Task: estimate the MACE-MPA-0 (machine-learned potential) result for IrRu5 (space group P4/mmm).
Answer: formation energy 0.1 eV/atom

Task: estimate the DFT-r2SCAN result for In3HgK (space group I4mm).
Answer: formation energy -0.2 eV/atom

Q: What does r²SCAN+rVV10 give for BiLaO2Br2 (space group P4mm)?
A: The formation energy is -2.3 eV/atom.

Q: What does DFT-r2SCAN give for Heusler SnFeCo2 (space group Fm-3m)?
A: The formation energy is -0.1 eV/atom.

Task: estimate the WC result for Fe3Ag2Ge (space group R-3m) (remark: not the ground state; doubtful: it includes the strain energy of another functional's geometry).
Answer: formation energy 0.2 eV/atom

Task: estimate the DFT-r2SCAN result for Pm2O3 (space group Ia-3).
Answer: formation energy -3.7 eV/atom

Q: What does PBEsol+D3 give for AgZnAsO4 (space group I-4) (remark: doubtful: it includes the strain energy of another functional's geometry)?
A: The formation energy is -1.0 eV/atom.

Task: estimate the DFT-r2SCAN result for Sc5Si2Se2 (space group Cmce).
Answer: formation energy -1.3 eV/atom